Crystal  Symmetry  Theory  Result
Zr4SnGeC2  P-6m2  r²SCAN  EFG tensor eigenvalue Vzz for C 0.11 ×10²¹ V/m²; EFG asymmetry (C) 0.00
Sn4AuPd3La2  P-4m2  r²SCAN  EFG tensor eigenvalue Vzz for La 3.63 ×10²¹ V/m²; EFG asymmetry (La) 0.34; abs(CQ) for La 18.1 MHz; highest nuclear quadrupole resonance frequency of lanthanum 3.83 MHz